crystal	space group	system	method	interfacial work of adhesion to (111)-oriented nickel, with both relaxation and energies from an ML potential rather than DFT [J m-2]
HfTiN2	No. 166	partner: Ni(111)	a learned potential, on a structure that it relaxed and DFT didn't	2.88